GGA-PBEsol run on cubic LiNa7S4 (P-43m, cubic) finished: cell volume = 264.5 Å³, number of atoms in the cell = 12
r2SCAN meta-GGA run on tetragonal Ge2SiSn (P-4m2, tetragonal) finished: volume of the conventional unit cell = 98.95 Å³, number of atoms in the cell = 4, volume per atom = 24.74 Å³
GGA-PBE run on tetragonal WSi2 (I4/mmm) finished: volume of the conventional unit cell (6 atoms) = 82.25 Å³
rev-vdW-DF2 run on SbAs3Se6 (P21/m) finished: volume of the unit cell = 505.8 Å³, number of formula units Z = 2, volume per atom = 25.29 Å³
r²SCAN+rVV10 run on triclinic C12ClF15Si4 (P1, triclinic) finished: cell volume V = 862.1 Å³, number of atoms in the cell = 64
HSE06 hybrid DFT run on rhombohedral AlHO2 (R3m, rhombohedral) finished: unit cell volume (hexagonal axes) = 94.22 Å³, number of atoms in the cell = 12
r2SCAN meta-GGA run on cubic CZr2 finished: unit-cell volume (48 atoms) = 837.9 Å³, volume per atom = 17.46 Å³
GGA-PBEsol run on trigonal As2BGa (P3m1, trigonal) finished: volume of the unit cell (Z = 2) = 142.9 Å³, volume per atom = 17.86 Å³
AM05 run on CdMg3O4 (P-4m2) finished: cell volume (8 atoms) = 103.8 Å³
DFT-LDA run on trigonal Bi3Sb2Te (P-3m1, trigonal) finished: unit cell volume (Z = 1) = 187.3 Å³
r2SCAN meta-GGA run on orthorhombic As2Mo (Cmc2_1, orthorhombic) finished: volume of the unit cell = 205.2 Å³, number of formula units Z = 4, volume per atom = 17.10 Å³
r2SCAN meta-GGA run on tetragonal Ni3TaZn2 (P4/mmm, tetragonal) finished: cell volume (6 atoms) = 74.28 Å³, volume per atom = 12.38 Å³
PET-OMAD-S (machine-learned potential) run on orthorhombic AuLa (Cmcm, orthorhombic) (remark: doubtful: it relaxed to a cell whose proportions differ from the given one's by over 8%) finished: cell volume = 212.6 Å³, number of atoms in the cell = 8
r2SCAN meta-GGA run on tetragonal BiCdK (P4/nmm, tetragonal) finished: unit cell volume (Z = 2) = 203.8 Å³
GGA-PBEsol run on monoclinic AlGa2P2Sb (Cm, monoclinic) finished: volume of the unit cell = 273.0 Å³, number of formula units Z = 2, volume per atom = 22.75 Å³
r2SCAN meta-GGA run on trigonal Al6La2Pd (P-3m1, trigonal) finished: conventional cell volume (Z = 1) = 186.5 Å³
optB86b-vdW run on HoAu2 (I4/mmm) finished: cell volume V = 122.0 Å³, number of atoms in the cell = 6
PBE+D3(BJ) run on trigonal NbS2 (P-3m1, trigonal) finished: unit cell volume = 54.56 Å³, number of atoms in the cell = 3, volume per atom = 18.19 Å³
r2SCAN meta-GGA run on monoclinic FeSc2Si2 (C2/m, monoclinic) finished: conventional cell volume = 328.8 Å³, number of atoms in the cell = 20, volume per atom = 16.44 Å³
r²SCAN+rVV10 run on hexagonal BiCr2Si (P-6m2, hexagonal) finished: unit cell volume = 75.88 Å³, number of formula units Z = 1
GGA-PBE run on orthorhombic CGe3Pb2Si2 (Fmm2, orthorhombic) finished: unit-cell volume = 751.1 Å³, number of formula units Z = 4
r2SCAN meta-GGA run on tetragonal CoGeLaN (P4/nmm, tetragonal) finished: unit cell volume (Z = 2) = 145.7 Å³
r2SCAN meta-GGA run on TiAg15 (Pmmm) finished: volume of the unit cell (Z = 1) = 276.3 Å³
r2SCAN meta-GGA run on triclinic AsCu24S2Se9 (P1, triclinic) finished: unit cell volume = 589.3 Å³, number of atoms in the cell = 36
PET-OMAD-S (machine-learned potential) run on Nb4InSnC2 (P-6m2) finished: cell volume V (Z = 1) = 124.3 Å³
GGA-PBEsol run on Sc5GaN6 (C2/m) finished: volume of the conventional unit cell (Z = 2) = 261.3 Å³, volume per atom = 10.89 Å³
MACE-MPA-0 (machine-learned potential) run on A15 Mo3Ge (Pm-3n) finished: cell volume V = 122.6 Å³, number of atoms in the cell = 8
HSEsol run on monoclinic Br4GaHgSnTl (Cm, monoclinic) finished: unit cell volume (Z = 2) = 493.8 Å³
DFT-LDA run on NiAs-type NiBi (P63/mmc) finished: volume of the conventional unit cell = 73.39 Å³, number of atoms in the cell = 4, volume per atom = 18.35 Å³
r2SCAN meta-GGA run on tetragonal Mn2O4Sb3Sm4 (I4/mmm, tetragonal) finished: unit cell volume (Z = 2) = 534.8 Å³
r2SCAN meta-GGA run on cubic K2O6OsZr (Fm-3m, cubic) finished: conventional cell volume (40 atoms) = 514.8 Å³
PET-OMat-S (machine-learned potential) run on tetragonal CeFeGe2Mn (I-4m2, tetragonal) finished: cell volume V = 171.0 Å³, number of atoms in the cell = 10